Computed values

ScPdAl4 (space group Cmcm) | r2SCAN meta-GGA | reflectance at a wavelength of 450 nm: 62 % | reflectance at a wavelength of 550 nm: 61 % | reflectance at a wavelength of 633 nm: 60 % | reflectance at a wavelength of 650 nm: 60 %
AgInTeS (space group Cc), Ag monovacancy | HSE06 hybrid DFT | E(0/-) - E_VBM: 0.04 eV | E_CBM - E(0/-): 1.11 eV
PdP2 (space group C2/c), holes | r²SCAN + SOC (remark: The undoped crystal's own electrons and holes change the coefficient by 10 μV/K or more up to 10¹⁸ per cm³ at 600 K and up to 10¹⁹ at 900 K, and the second set's often at heavier doping and lower temperature too. Those values, of which some even have their sign reversed, hang on the gap, and on giving electrons and holes the same relaxation time. r2SCAN usually makes a gap too narrow. HSE06 gives these bands a gap of 0.99 eV) | 600 K Seebeck coefficient when doped to 1e+18 carriers per cubic centimeter: 249 μV/K | 600 K Seebeck coefficient when doped to 1e+19 carriers per cubic centimeter: 494 μV/K | 600 K Seebeck coefficient when doped to 1e+20 carriers per cubic centimeter: 307 μV/K | 600 K Seebeck coefficient when doped to 1e+21 carriers per cubic centimeter: 123 μV/K
Ta2GaC MAX phase, Sc substituting for Ta, sublattice concentration 1/16 | HSE06 hybrid DFT | density of states within about 0.4 eV of the Fermi energy: 0.277 states/eV per atom
Ca3Ni3In (space group Cmcm) | r2SCAN meta-GGA | density of states at the Fermi level: 0.52 per eV per atom
trirutile-type Li2TiF6, under an applied pressure of 6 GPa | HSE06 hybrid DFT | calculated direct gap E_g,dir: 6.793 eV
YPd2Sb (space group Fm-3m), Sb 3d core level, reference: antimony, in space group 166 | r2SCAN meta-GGA | electron binding energy with the Fermi level taken as zero: 528.18 eV | ΔBE: -0.02 eV | core-level shift in the initial-state approximation: -0.17 eV | core-level shift due to final-state effects: 0.15 eV
BaCu (space group P6_3/mmc) | r2SCAN meta-GGA | median phonon energy weighted by contribution to the resistivity at 77 K: 8.0 meV
CdTe, Cd monovacancy next to Ag substituting for Cd | HSE06 hybrid DFT (remark: Ag_Cd–v_Cd can rearrange into a lower defect) | E(0/-) - E_VBM: 0.18 eV | E_CBM - E(0/-): 1.33 eV | E(-/2-) - E_VBM: 0.99 eV | E_CBM - E(-/2-): 0.53 eV
LiLa2FeO6 (space group R-3), Ir substituting for Fe, sublattice concentration 1/4 | mBEEF (remark: not the ground state) | cell spin magnetic moment: 11 Bohr magnetons | highest spin magnetic moment among all atomic sites: 2.398 Bohr magnetons
LuYO2(O2) (space group P3m1) | HSE06 hybrid DFT | calculated direct band gap: 5.04 eV | calculated E_gap with SO coupling: 4.85 eV | mass density: 6.86 g/cc | energy relative to competing phases: 152 meV/atom
CaCo3Ge2 (space group P6/mmm) | r2SCAN meta-GGA | unscreened Drude ħω_p: 3.26 eV | lowest of the three principal unscreened plasma energies: 2.65 eV | lowest-energy plasmon: 17.02 eV | localised surface plasmon Q factor (−ε_1/ε_2) for 633 nm light: 0.10 | α_s (opaque sample): 44 % | fraction of daylight transmitted by a 10-nm-thick film: 33 %
FeIn2Te4 (space group Pmn21) | r2SCAN meta-GGA | net magnetic moment μ: 0.00 Bohr magnetons per atom
AmBS3 (space group Pna2_1) | r2SCAN meta-GGA | net magnetic moment μ: 1.20 Bohr magnetons per atom
PrMg2Ni (space group Cmcm) | r²SCAN+DMFT at 600 K with a fixed double counting, paramagnetic (remark: 4f levels left out; 4f moments left out) | E_g (DMFT, paramagnetic): 0.0 eV | DMFT mass enhancement 1/Z: 1.06 | DMFT Sommerfeld coefficient C_el/T per formula unit: 6.5 mJ/(mol K²) | max. local √⟨m_z²⟩ (DMFT): 0.90 Bohr magnetons | maximum persistent local magnetic moment along one axis in the paramagnetic state (DMFT): 0.02 Bohr magnetons
Ti4SiB6 (space group Cmmm) | r2SCAN meta-GGA | B_0: 232 GPa
Mg2HgZnS4 (space group I-42m), Zn monovacancy | r²SCAN with HSE06 band edges (remark: further charges may be stable) | emission linewidth at 300 K for electron capture by the -1 charge state: 0.42 eV
In3BAl2Sb6 (space group Pmm2) | DFT (PBEsol) | formation enthalpy: 0.08 eV per atom
MgZnS2 (space group I-42d), under an applied pressure of 4 GPa | r2SCAN meta-GGA | ε(0): 6.9
Ca2BiSb2 (space group Immm) | r2SCAN meta-GGA | wavenumber of the lowest-lying optical phonon at the Brillouin zone centre (negative if imaginary): 55.80 cm^-1
Ti5TaSn2 (space group P-4m2) | r2SCAN meta-GGA | total m_s (with SOC): 4.66 μB per formula unit
CaAg2AlSe4 (space group I222) | r2SCAN meta-GGA | density of states within about 0.2 eV of the Fermi energy: 0.307 states/eV per atom
ScMo13P9 (space group P-6m2) | r2SCAN meta-GGA | main component V_zz of the EFG tensor at Sc: 0.62 ×10²¹ V/m² | Sc-site field-gradient asymmetry parameter: 0.00 | unsigned quadrupole coupling constant (QCC) of Sc: 3.32 MHz | highest ν_NQR(Sc): 0.712 MHz
pyrochlore La2Hf2O7 | r2SCAN meta-GGA | calculated bandgap: 4.76 eV; vs expt.: La2Hf2O7 (Fd-3m): band gap 5.6 eV (film, photoconductivity)